DFT results

HgCd2STe2 [Imm2] by LDA → volume of the conventional unit cell 364.6 Å³, number of atoms in the cell 12, volume per atom 30.38 Å³
CaLa2Ni2 [P2/m] by HSE06 → volume of the conventional unit cell 135.6 Å³, number of atoms in the cell 5, volume per atom 27.11 Å³
Mo2In3Li3O12 [R3] by r2SCAN → volume of the conventional unit cell (hexagonal axes, 60 atoms) 667.2 Å³
TiSiC2 [P3m1] by PET-MAD-S 1.6 (machine-learned potential) → volume of the conventional unit cell (8 atoms) 93.50 Å³, volume per atom 11.69 Å³
LiZnP [F-43m] by PBEsol → unit-cell volume (12 atoms) 181.4 Å³
Ir8Ti [I4/mmm] by r2SCAN → unit cell volume (Z = 2) 256.7 Å³
RbMgCuTe2 [I-4m2] by PBEsol → unit cell volume 288.5 Å³, number of formula units Z 2
TiAu2MgO4 [C2/m] by HSE06 → unit cell volume 198.6 Å³, number of formula units Z 2
EuNbN2 [R-3m] by r2SCAN → volume of the conventional unit cell (hexagonal axes, 12 atoms) 153.7 Å³, volume per atom 12.81 Å³
Pb4Bi2Se7 [R-3m] by r2SCAN → unit-cell volume (hexagonal axes) 1161 Å³, number of formula units Z 3
ThCs4O4 [C2/m] by r2SCAN → unit cell volume 1232 Å³, number of formula units Z 4, volume per atom 34.21 Å³
Tl3RbTe4 [C2] by r2SCAN → unit-cell volume (Z = 4) 1154 Å³, volume per atom 36.07 Å³
AgAu2F12 [P-1] by r²SCAN+rVV10 → unit cell volume 202.9 Å³, number of atoms in the cell 15
FeCsO2 [Fd-3m] by HSE06 → unit-cell volume (Z = 8) 620.2 Å³
B2 AgMg by PW91 → unit cell volume 37.00 Å³, number of atoms in the cell 2
IBrCl2 [P-1] by r²SCAN+D4 → unit cell volume (Z = 2) 256.4 Å³
C15H20O4S [P-1] by r²SCAN+rVV10 → unit-cell volume 684.0 Å³, number of atoms in the cell 80, volume per atom 8.550 Å³
Zn2Hg2CaS5 [R3m] by r2SCAN → conventional cell volume (hexagonal axes) 724.0 Å³, number of formula units Z 3, volume per atom 24.13 Å³
CdBi2S4 [Pnma] by r²SCAN+rVV10 → volume of the unit cell 674.2 Å³, number of atoms in the cell 28
InScCu2S4 [P2221] by MACE-MPA-0 (machine-learned potential) → cell volume V (Z = 2) 346.8 Å³
Sc2YN3 [C2/m] by PET-OMat-S (machine-learned potential) → volume of the conventional unit cell (24 atoms) 302.6 Å³, volume per atom 12.61 Å³
tetragonal ZrO2 by optB88-vdW → unit cell volume 69.08 Å³, number of atoms in the cell 6, volume per atom 11.51 Å³
Nb3Au [Pm-3n] by r2SCAN → volume of the conventional unit cell (8 atoms) 142.1 Å³
In2TeSe [P3m1] by sX-LDA → volume of the conventional unit cell 252.5 Å³, number of atoms in the cell 8, volume per atom 31.56 Å³
AlIn2As3 [Imm2] by PET-OMAD-S (machine-learned potential) → unit cell volume 315.6 Å³, number of atoms in the cell 12
SnCrInF6 [P3m1] by r²SCAN+U+rVV10 → unit cell volume 139.1 Å³, number of formula units Z 1, volume per atom 15.46 Å³
FeNi4LiF12 [I41md] by r²SCAN+U → unit cell volume 794.2 Å³, number of atoms in the cell 72
AlGaYN3 [Cm] by optB88-vdW → unit cell volume (24 atoms) 314.3 Å³
IrCa [Pm-3m] by r2SCAN → cell volume (2 atoms) 38.78 Å³
Au8PtNi [P4/m] by MS-B86bl → volume of the conventional unit cell (10 atoms) 161.8 Å³
W2S3Te [Pmn21] by PBE+D3(BJ) → cell volume 230.3 Å³, number of atoms in the cell 12
TiZrPb2O6 [Cm] by PBEsol → cell volume V (20 atoms) 271.8 Å³